When rhombohedral YGa3(0001) surface (#166) (9.2 Å thick layer) is calculated with DFT (PBEsol), the WF is 3.9 eV.
We ran r2SCAN meta-GGA on SrAuSi2 (P21/m) and found that its computed band-gap energy (incl. SOC) is 0.00 eV.
We ran r²SCAN+DMFT at 600 K on trigonal IrV2O6 (#150) (double counting: following, bands: r2scan, kelvin: 600) and found that its share of the density of states projected onto magnetic ions at the poorer gap edge in dynamical mean-field theory (0 if there is no gap or a wide band sets it) is 0.00 %.
We ran r²SCAN+U+rVV10 on MnFe2Br8 (C2/m) and found that its electron effective mass for density of states calculations is 9.3 m0, its NC (300 K) is 7.1e+20 per cm³, its energy of the next same-spin conduction band above the lowest conduction band is 0.00 eV, its effective mass (holes) is 46 m0, its hole DOS effective mass is 12 m0 and its effective density of states in the valence band at 300 K is 1.1e+21 per cm³.
When S on F's site in Ca4Si2O7F2 (P21/c) (site 4e at 0.43 0.51 0.6) is calculated with r²SCAN with HSE06 band edges, the FWHM at 300 K of the luminescence from electron capture by a centre of charge 0 is 0.70 eV.
When triclinic C18H32MnN2O8P2 (#2) is calculated with r²SCAN+rVV10, the shortest H–O distance is 0.98 Å, the shortest H–C distance is 1.08 Å, the shortest N–C distance is 1.34 Å, the nearest-neighbour spacing d(C–C) is 1.38 Å, the shortest P–O distance is 1.51 Å and the shortest Mn–O distance is 2.12 Å.
We ran r2SCAN meta-GGA on rhombohedral Rb3Sc(OH)6 (#167) and found that its E_above_hull is 10 meV per atom, its cohesive energy of the solid is 4.05 eV/atom and its calculated density is 3.14 g/cc.
When rhombohedral KNaPb2Br6 (#146) is calculated with r²SCAN+rVV10, the energy separation between the two highest valence bands is 0.83 eV.
When a vacancy on the magnesium sublattice (V_Mg) in orthorhombic MgZn2O3 (#44) (Δμ at the growth limit of lowest defect ΔHf) is calculated with r²SCAN with HSE06 band edges (remark: further charges may be stable), the charge-state +2 formation energy (EF at the VB maximum) is 3.52 eV, the charge-state -1 formation energy (EF at the VB maximum) is 5.34 eV and the charge-state -2 formation energy (EF at the VB maximum) is 7.50 eV.
When trigonal NaLaTe2 (#164) is calculated with GW (G0W0 from r²SCAN), the computed Eg^dir is 2.893 eV.
We ran r2SCAN meta-GGA on cubic TiNiZnIn (#216) and found that its absorptive part of the interband relative permittivity at 3 eV is 15 and its absorptive part of the interband relative permittivity at 5 eV is 11.
We ran r2SCAN meta-GGA on Heusler Co2MnSb and found that its magnetic polarization J is 1.31 T and its electron spin polarisation at εF is 100 %.
We ran r2SCAN meta-GGA on hexagonal Ti2GeN (#194) and found that its average QTAIM atomic volume of Ti is 9.4 Å3, its average QTAIM atomic volume of Ge is 20.8 Å3 and its average QTAIM atomic volume of N is 11.5 Å3.
We ran r2SCAN meta-GGA on orthorhombic Sc2NiGa2 (#38) and found that its elastic constant C11 is 112 GPa, its elastic constant C12 is 65.4 GPa, its elastic constant C13 is 55.2 GPa, its elastic constant C22 is 180 GPa, its elastic constant C23 is 69.7 GPa and its elastic constant C33 is 198 GPa.
We ran r2SCAN meta-GGA on orthorhombic CaNiGa (#62) and found that its hyperbolic bandwidth is 0.00 eV and its average imaginary part of the interband relative permittivity (800–2500 nm) is 36.
When orthorhombic ordered BaIn0.5Ga0.5 (#38) is calculated with r2SCAN meta-GGA, the ρλ figure of merit along the worst transport axis is 67.3 ×10⁻¹⁶ Ω m².
We ran r2SCAN meta-GGA on orthorhombic Ir3Zn2Ga (#65) and found that its reflectance at 450 nm is 45 %, its reflectance at 550 nm is 41 %, its reflectance at 633 nm is 38 % and its reflectance at 650 nm is 38 %.
We ran r2SCAN meta-GGA on orthorhombic PdCrO4 (#65) and found that its arithmetic mean of the phonon frequencies is 416 cm^-1, its Debye temperature θD from the average phonon frequency is 798 K, its largest gap in the vibrational density of states (VDOS) is 0 cm^-1, its phonon zero-point energy EZP is 77.3 meV per atom and its gravimetric heat capacity at constant volume (298 K) is 0.479 kJ/(kg K).
When tetragonal ordered Hf0.5Zr2.5Ru2 (#123) is calculated with r2SCAN meta-GGA, the small-sphere absorption in water over the 400–700 nm range is 11 μm²/μm³ and the small-sphere absorption in water over the 700–1350 nm range is 4.7 μm²/μm³.
We ran r2SCAN meta-GGA on tetragonal VFe8 (#139) and found that its average QTAIM atomic volume of V is 10.2 Å3 and its average QTAIM atomic volume of Fe is 12.0 Å3.
We ran r²SCAN+rVV10 on trigonal VPtS3Te (#156) (fixed SnPtS3Te cell) (remark: without LO-TO splitting) and found that its maximum zone-center phonon frequency (no LO-TO splitting) is 322 cm^-1.
When triclinic BaAlGaO4 (#1) is calculated with HSE06 hybrid DFT, the B0 is 82 GPa.
We ran DFT-LDA on a neutral vacancy on the arsenic sublattice (V_As) in monoclinic H2MnAsO5 (#15) (36 atoms per supercell, pure elements as reference) (remark: not the ground state; doubtful: it includes the strain energy of another functional's geometry) and found that its formation enthalpy is 7.7 eV.
We ran r²SCAN+rVV10 on hexagonal Ca3In5Br12 (#189) and found that its unscreened intraband plasma energy is 1.27 eV, its minimum unscreened plasma energy over polarizations is 0.74 eV, its lowest bulk plasmon energy is 0.91 eV, its interband threshold energy Eib is 0.31 eV, its spectral width of the transmission window above the plasmon is 1.85 eV and its absorptance averaged over the solar spectrum in the opaque limit is 84 %.
We ran r2SCAN meta-GGA on LaNbO4 (P2/c) and found that its elastic constant C44 is 61.0 GPa, its elastic constant C55 is 54.7 GPa, its elastic constant C66 is 55.0 GPa, its elastic constant C15 is 17.3 GPa, its elastic constant C25 is -7.2 GPa and its elastic constant C35 is -5.4 GPa.
We ran r²SCAN with HSE06 band edges on interstitial Be in BeTe (F-43m) and found that its transition level ε(+2/+1) measured from the VBM is 1.17 eV, its transition level ε(+2/+1) measured down from the CBM is 1.52 eV, its transition level ε(+1/0) measured from the VBM is 1.79 eV, its transition level ε(+1/0) measured down from the CBM is 0.91 eV, its transition level ε(0/-2) measured from the VBM is 1.95 eV and its transition level ε(0/-2) measured down from the CBM is 0.75 eV.
We ran HSE06+SOC on the AlAs0.8125P0.1875/GaAs0.875P0.125 interface, pseudomorphic on GaAs(001) and found that its conduction band offset Ec(GaAs0.875P0.125) − Ec(AlAs0.8125P0.1875) is 0.064 eV, its valence band offset Ev(AlAs0.8125P0.1875) − Ev(GaAs0.875P0.125) is -0.622 eV, its computed energy gap of AlAs0.8125P0.1875 is 1.959 eV and its computed energy gap of GaAs0.875P0.125 is 1.401 eV.
We ran r2SCAN meta-GGA on tetragonal CaPt2Si2 (#139) and found that its absorptive part of the interband relative permittivity at 3 eV is 6.2 and its absorptive part of the interband relative permittivity at 5 eV is 6.8.
When electrons in SrAg2MgF6 (P21/c) is calculated with r²SCAN+SOC, the Seebeck coefficient at 300 K and a carrier concentration of 1e+18 cm⁻³ is -409 μV K⁻¹, the Seebeck coefficient at 300 K and a carrier concentration of 1e+19 cm⁻³ is -218 μV K⁻¹ and the Seebeck coefficient at 300 K and a carrier concentration of 1e+20 cm⁻³ is -71 μV K⁻¹.
We ran r²SCAN+rVV10 on triclinic KH2S4 (#1) and found that its E_above_hull is 81 meV per atom, its cohesive energy of the solid is 2.91 eV/atom and its calculated density is 1.90 g/cc.
When SiGe(100) contacted by LaRu2 is calculated with r²SCAN with HSE06 band edges (remark: this method failed its lab check), the barrier height ΦBn is 0.57 eV and the barrier height ΦBp is 0.46 eV.
When tetragonal CrB (#141) is calculated with r2SCAN meta-GGA, the calculated density is 6.33 g/cc, the formation energy with respect to competing phases is -60 meV per atom, the cohesive energy of the solid is 5.26 eV/atom and the DOS(EF) is 0.47 per eV per atom. In the lab, it shows a density of 6200 kg/m³ (tetragonal).